{"compound": "K2MnGeF6", "space_group": "R-3", "method": "PET-OMat-S (machine-learned potential)", "conventional cell volume (hexagonal axes, Z = 3) [Å³]": 488.6, "volume per atom [Å³]": 16.29}
{"compound": "CaCu3O4", "space_group": "Pm-3n", "method": "r2SCAN+U", "unit-cell volume (16 atoms) [Å³]": 171.5}